{"compound": "SnMoNb2", "space_group": "P42/mmc, tetragonal", "method": "r²SCAN", "calculated band-gap energy [eV]": 0.00}
{"compound": "Bi4Pd4Hf3", "space_group": "I-42m, tetragonal", "method": "r²SCAN", "calculated band-gap energy [eV]": 0.29}
{"compound": "ordered BaS0.5Se0.5", "space_group": "R3m, rhombohedral", "system": "on the lattice of Sr2SSe", "method": "LDA", "calculated band-gap energy [eV]": 1.77}
{"compound": "CuScSnS4", "space_group": "Imma", "method": "r²SCAN", "calculated band-gap energy [eV]": 0.23}